| Compound | Space group | Method | Frequency of the highest phonon mode [1/cm] | Mean phonon frequency [1/cm] | Debye temperature θ$_{D}$ from the average phonon frequency [K] | Maximum phonon gap width Δω$_{max}$ [1/cm] | Zero-point energy [meV per atom] | c$_{V}$(298 K) [J/(g K)] |
|---|---|---|---|---|---|---|---|---|
| tetragonal Nb$_{4}$N$_{5}$ | I4/m | DFT-r2SCAN | 678 | 374 | 717 | 54 | 69.5 | 0.379 |
| benitoite-type CaKP$_{3}$O$_{9}$ | - | DFT-r2SCAN | 1336 | 491 | 942 | 136 | 91.3 | 0.724 |
| tetragonal Al$_{8}$Fe$_{4}$La | I4/mmm | DFT-r2SCAN | 367 | 236 | 452 | 0 | 43.8 | 0.500 |
| cubic Np$_{3}$CaK$_{4}$O$_{12}$ | Im-3m | DFT-r2SCAN | 792 | 266 | 510 | 0 | 49.4 | 0.385 |